{"compound": "Ti6CCl12", "space_group": "P1, no. 1", "method": "r2SCAN+U", "EFG Vzz (C) [×10²¹ V/m²]": 0.59, "ηQ(C)": 0.50}
{"compound": "ordered Mg0.25Hg0.75S0.25Te0.75", "space_group": "R3m, no. 160", "method": "HSE06", "remark": "doubtful: it includes the strain energy of another functional's geometry", "E_f [eV per atom]": -0.4}
{"compound": "TiBi", "space_group": "P213, no. 198", "method": "PBEsol+DMFT", "max. long-lived d moment (PM state) [Bohr magnetons]": 0.160, "highest instantaneous on-site magnetic moment of the d electrons [Bohr magnetons]": 1.703, "m*/m_band": 1.238}
{"compound": "GdH2Cl", "space_group": "R-3m", "method": "r2SCAN+rVV10", "bulk modulus B0 [GPa]": 40}
{"compound": "interface between Ti2In5 and AlGaN2(10-10)", "method": "r2SCAN", "specific interface energy γi [J m⁻²]": 0.82}
{"compound": "interface of β-Ga2O3 with β-Al0.5In0.25Ga1.25O3 on a (−201) β-Ga2O3 substrate", "method": "a dielectric-dependent hybrid + spin-orbit coupling", "remark": "this method failed a lab check: barrier for holes", "valence band discontinuity ΔEv (positive if higher in the first layer) [eV]": -0.148}
{"compound": "ordered Ag2Si0.5Ge0.5S3", "space_group": "P1, no. 1", "system": "uniaxial strain ∥ [100]: -1%", "method": "r2SCAN", "theoretical band-gap energy [eV]": 1.3}
{"compound": "Nb4InC3", "space_group": "P63/mmc", "system": "face: (1 0 0)", "method": "r2SCAN", "⟨γ⟩_Wulff [J m⁻²]": 2.12, "equilibrium crystal shape (ECS) flatness": 1.02, "elongation of the equilibrium crystal shape": 1, "sphericity of the equilibrium crystal shape": 0.93, "formation energy of a 5 nm nanoparticle [eV per atom]": -0.397, "relative area of the {100} form in the equilibrium morphology [%]": 1}
{"compound": "trisilver arsenate (Ag3AsO4)", "space_group": "R3c, no. 161", "system": "uniaxial strain ∥ [11-20]: -0.5%", "method": "PBEsol", "total energy per atom referenced to zero strain [meV per atom]": 0.048, "longitudinal stress in uniaxial tension (+) or compression (−) [GPa]": -0.141}
{"compound": "La2AgIrO6", "space_group": "R-3, no. 148", "method": "r2SCAN", "energy above the convex hull [meV per atom]": 62, "cohesive energy Ec [eV per atom]": 5.66, "calculated density [g cm⁻³]": 8.10, "formation energy per atom including spin-orbit coupling [eV per atom]": -2.176}
{"compound": "AgAu", "space_group": "Pbcm, no. 57", "system": "m/n superlattice, m = 2, n = 2", "method": "r2SCAN", "D(E) averaged from about 0.4 eV below to about 0.4 eV above EF [states/eV per atom]": 0.270, "Poisson's ratio (Hill)": 0.396, "polycrystalline longitudinal sound velocity [km s⁻¹]": 3.341, "speed of sound (shear waves, polycrystal) [km s⁻¹]": 1.386, "θD from elastic constants [K]": 180.0}
{"compound": "dimagnesium silicate (Mg2SiO4)", "space_group": "Pmma, no. 51", "method": "DD-r2SCANH", "bandgap difference (lowest direct − fundamental, DD-r2SCANH) [eV]": 0.00}
{"compound": "Au6Zn3Ga", "space_group": "P21/m, no. 11", "method": "r2SCAN", "n(Ga 4p) per atom summed over filled states": 2.6, "occupied Ga 4p band center relative to the Fermi level [eV]": -4.16}
{"compound": "AgZn2InS4", "space_group": "I-42m, no. 121", "method": "r2SCAN", "shortest Zn–S distance [Å]": 2.35, "shortest In–S distance [Å]": 2.47, "shortest Ag–S distance [Å]": 2.53}
{"compound": "NaSn2(PO4)3", "space_group": "R-3c, no. 167", "system": "chromium-for-tin substitution, defect formation energy minimized over growth conditions", "method": "r2SCAN with HSE06 band edges", "formation energy at the VBM for charge state 0 [eV]": 0.86, "formation energy at the VBM for charge state -1 [eV]": 3.00}
{"compound": "Ta4Au", "space_group": "Fmmm", "system": "-3% biaxial strain in the (010) plane, other dimensions held", "method": "r2SCAN", "remark": "without LO-TO splitting", "highest Γ-point phonon frequency [cm^-1]": 192}
{"compound": "Li3Cr2O5", "space_group": "P-1", "method": "HSE06", "size of the largest magnetic moment inside any chromium atomic sphere [Bohr magnetons]": 2.40}
{"compound": "Pb3SnSe4", "space_group": "R-3m, no. 166", "system": "-1% biaxial strain parallel to (0001)", "method": "CHGNet 0.3.0 (machine-learned potential)", "remark": "without LO-TO splitting", "highest Γ-point phonon frequency [cm^-1]": 110}
{"compound": "Ti6Rh2Al", "space_group": "C2/m, no. 12", "method": "r2SCAN", "plasma energy ħω_p [eV]": 3.19, "RMS Fermi velocity [×10⁵ m/s]": 2.53, "ρ0 × λ [×10⁻¹⁶ Ω m²]": 13.1, "plasma frequency along the direction where it is lowest [eV]": 2.35, "maximum plasma energy ħω_p [eV]": 4.12, "ρ0λ along the best axis [×10⁻¹⁶ Ω m²]": 7.93}
{"compound": "IrAuIn4", "space_group": "P4/mmm", "method": "r2SCAN", "ρλ product along the least favorable axis [×10⁻¹⁶ Ω m²]": 11.9}
{"compound": "Ac2CdRuO6", "space_group": "P21/c, no. 14", "method": "r2SCAN", "average atomic basin volume of cadmium from Bader analysis [Å^3]": 13.3, "average atomic basin volume of actinium from Bader analysis [Å^3]": 20.8, "average atomic basin volume of ruthenium from Bader analysis [Å^3]": 10.6, "average atomic basin volume of oxygen from Bader analysis [Å^3]": 12.8}
{"compound": "Ta2NbRu6Pt3", "space_group": "C2/m, no. 12", "method": "MACE-MPA-0 (machine-learned potential)", "V/N [A^3/atom]": 15}
{"compound": "La8Ge5S", "space_group": "I-4, no. 82", "method": "r2SCAN", "remark": "metallic, and in good metals electrons carry most of the heat", "K/μ": 2.07, "compressional wave velocity [km s⁻¹]": 3.76, "transverse acoustic velocity [km s⁻¹]": 2.04, "Debye sound velocity vD [km s⁻¹]": 2.28, "Debye temp. [K]": 221, "minimal lattice thermal conductivity (k_min) [W m⁻¹ K⁻¹]": 0.46}
{"compound": "CrNi5", "space_group": "Cmmm, no. 65", "method": "optB86b-vdW", "D(E) averaged from about 0.2 eV below to about 0.2 eV above EF [states/eV per atom]": 1.606, "spin polarization around the Fermi energy [%]": 31.77, "maximum atom-resolved spin moment [Bohr magnetons]": 1.688}